Y4N2Te2S (space group C2/m) by r2SCAN → B/G ratio 1.87, speed of longitudinal sound waves 4.77 km s⁻¹, transverse speed of sound 2.66 km s⁻¹, vm 2.97 km s⁻¹, Debye temperature 305 K, κ_min 0.67 W m-1 K-1
ScPd14Te (space group P4/mmm) by r2SCAN → unscreened Drude plasma energy 3.06 eV, minimum unscreened plasma energy over polarizations 2.80 eV, plasmonic figure of merit −ε′/ε″ at 633 nm 0.43, solar absorptivity of the opaque material 34 %, visible light transmission (VLT) through a 10 nm film 24 %, width of the photon-energy range with hyperbolic dispersion 0.00 eV
InGaP2(001) covered by VRh3 by r2SCAN with HSE06 band edges (remark: this method failed its lab check) → electron injection barrier 0.92 eV, hole injection barrier 0.81 eV
Pd12GaSb3 (space group P4/mmm) by r2SCAN → unscreened Drude plasma energy 3.26 eV, minimum unscreened plasma energy over polarizations 2.72 eV, lowest plasmon frequency 13.78 eV, plasmonic figure of merit −ε′/ε″ at 633 nm 0.12, solar absorptivity of the opaque material 38 %, visible light transmission (VLT) through a 10 nm film 15 %
TlSbO4 (space group Cmmm) by r2SCAN → per-atom electron population of the occupied Sb(5p) states 1.1, VBM-referenced center of mass of the occupied Sb 5p partial DOS -4.42 eV, per-atom electron population of the occupied O(2p) states 5.0, VBM-referenced center of mass of the occupied O 2p partial DOS -2.33 eV
ZrCuIn (space group F-43m) by r2SCAN → elastic modulus c11 204 GPa, elastic modulus c12 62.7 GPa, elastic modulus c44 59.7 GPa
antimony(III) selenide (space group R-3c) by r2SCAN+rVV10 → electric field gradient Vzz at Sb -4.19 ×10²¹ V/m², EFG asymmetry parameter η at the Sb site 0.00, Sb NQCC (absolute value) 55.0 MHz, highest ν_NQR(Sb) 16.5 MHz, electric field gradient Vzz at Se -19.5 ×10²¹ V/m², EFG asymmetry parameter η at the Se site 0.15
ZnTe(001) covered by Y3Si5 by r2SCAN with HSE06 band edges (remark: this method failed a lab check: a barrier's change between two contacts on one III–V crystal; this method failed a lab check: a barrier's change between two nitrides or other such compounds on Si or Ge) → electron injection barrier 0.76 eV, hole injection barrier 1.20 eV
C14H17ClN2OS2 (space group P-1) by r2SCAN+rVV10 → NN H–N separation 1.02 Å, NN C–H separation 1.08 Å, NN C–O separation 1.22 Å, NN C–N separation 1.33 Å, distance between nearest carbon atoms 1.38 Å, NN C–S separation 1.68 Å
CsRe3S4Br2 (space group P21/c) by r2SCAN+rVV10 → enthalpy of formation -0.95 eV atom⁻¹
Ca2AlRuO6 (space group C2/m) by r2SCAN → average Ca Bader charge 1.61 e, average Al Bader charge 2.60 e, average Ru Bader charge 2.13 e, average O Bader charge -1.32 e
CaRhF6 (space group R-3) by GW (G₀W₀@r2SCAN) → absolute energy difference between the majority- and minority-spin VBMs 0.35 eV, QP weight at the VBM 0.72, QP renormalization factor Z_CBM 0.74
PdAu2Ga4 (space group C2/m) by r2SCAN → absorption cross section per unit volume of a small sphere in water from 400 to 700 nm 13 μm²/μm³, absorption cross section per unit volume of a small sphere in water from 700 to 1350 nm 3.2 μm²/μm³
cesium manganese trichloride (space group Pm-3m) by HSE06 → harmonic mean of the directional hole effective masses 1.098 mₑ, highest spin magnetic moment among all atomic sites 4.565 Bohr magnetons
a-In0.5Hf0.24Zn0.14Sn0.12O1.61 by r2SCAN with HSE06's shift (remark: a learned potential made the glass) → index of refraction at 633 nm 2.075
MgSb4Te7 (space group P-3m1) by r2SCAN + spin-orbit coupling (remark: The undoped crystal's own electrons and holes change the coefficient by 10 μV/K or more up to 10¹⁸ per cm³ at 300 K, up to 10¹⁹ at 600 K and up to 10²⁰ at 900 K, and the second set's often at heavier doping and lower temperature too. Those values, of which some even have their sign reversed, hang on the gap, and on giving electrons and holes the same relaxation time. r2SCAN can close a real gap. HSE06 gives these bands a gap of 0.12 eV) → Seebeck coefficient S (undoped, DOS scattering, 600 K) -17 uV/K